DFT results

GaIn2Se2S (space group No. 156) by HSE06+D3 -> calculated direct gap E_g,dir 1.467 eV, hole conductivity effective mass (directional harmonic mean) 0.373 mₑ
a-Si0.86Mg0.14O1.24N0.413 by r²SCAN+rVV10 (remark: a learned potential made the glass) -> vibrational specific heat (harmonic, T = 500 K) 0.979 J/(g K), vibrational specific heat (harmonic, T = 600 K) 1.04 J/(g K)
NaAgCdSiTe4 (space group I-4) by HISS -> calculated direct gap E_g,dir 2.400 eV
AlGa2In2P5 (space group No. 119) by HSE -> volume 22.4 Å^3/atom
Ba6Te3Se2S (space group No. 12) by r²SCAN+rVV10 -> m_e* along b 0.40 mₑ, electron effective mass in a direction tilted 27 degrees from the perpendicular to the ab plane 0.41 mₑ, m_e* at 5° from [10−1] 0.42 mₑ
(10-1)-oriented Ge2SbS3 surface (space group No. 11), terminated by S over 2 S by r²SCAN+rVV10 -> vacuum work function 5.28 eV
Cd2P2Se6 (space group No. 12) by r²SCAN+rVV10 shifted to the HSE06 gap -> calculated energy difference ΔE (absorption onset minus band gap) 0.77 eV, optical absorption edge at 10 μm⁻¹ (direct transitions only) 3.20 eV, absorption coefficient at 589 nm from direct transitions 0.00 per μm, theoretical maximum power conversion efficiency of a 0.5 μm thick solar cell from direct absorption 5.5 %
Tl2RbCsTe2 (space group No. 164) by r²SCAN+rVV10 -> average Bader volume per Cs atom 39.1 Å3, average Bader volume per Rb atom 26.6 Å3, average Bader volume per Tl atom 34.4 Å3, average Bader volume per Te atom 49.2 Å3
W3Ta (space group No. 71) by r²SCAN -> average linear thermal expansion coefficient at 100 K 3.0 ppm/K, average linear thermal expansion coefficient at 200 K 4.2 ppm/K, average linear thermal expansion coefficient at 300 K 4.5 ppm/K, average linear thermal expansion coefficient at 400 K 4.6 ppm/K, average linear thermal expansion coefficient at 500 K 4.6 ppm/K, average linear thermal expansion coefficient at 700 K 4.7 ppm/K
YbNi4P2 (space group P42/mnm), (001) surface, 3.5 Å film by HSE -> calculated electronic band gap 0.00 eV; vs experiment: bulk YbNi4P2 (P42/mnm): band gap 0 eV (metallic, no gap)
NbReB2 (space group No. 38) by r²SCAN -> lowest zone-centre optic mode frequency (negative when imaginary) 180.7 cm⁻¹
TiC2O6 (space group No. 14) by r²SCAN -> CBM effective mass 1.00 mₑ
Ga6InMg12 (space group No. 148) by r²SCAN -> real dielectric function ε_1(633 nm) -36, optical dielectric constant (imaginary part, 633 nm) 24
TaRu2Au (space group P4/mmm) by HSE -> calculated electronic band gap 0.00 eV
Mg0.933Pt0.067S (space group No. 225), random solid solution by HSE -> calculated electronic band gap 2.16 eV
SmTe3 (space group No. 63) by r²SCAN+rVV10 -> ε_2 at 3 eV excluding the intraband (Drude) term 7.7, ε_2 at 5 eV excluding the intraband (Drude) term 9.9